{"compound": "Ag3InF6", "space_group": "P42/mcm, tetragonal", "method": "r²SCAN+rVV10", "net spin moment [Bohr magnetons per atom]": 0.00}
{"compound": "Sc4NiIn3", "space_group": "P4/mmm", "system": "spins ferromagnetic", "method": "r2SCAN meta-GGA", "net spin moment [Bohr magnetons per atom]": 0.12}
{"compound": "Mn2Pt3Zn", "space_group": "P4/mmm, tetragonal", "method": "r2SCAN meta-GGA", "net spin moment [Bohr magnetons per atom]": 0.00}
{"compound": "Sc2Co2Si", "space_group": "Immm, orthorhombic", "method": "r2SCAN meta-GGA", "net spin moment [Bohr magnetons per atom]": 0.19}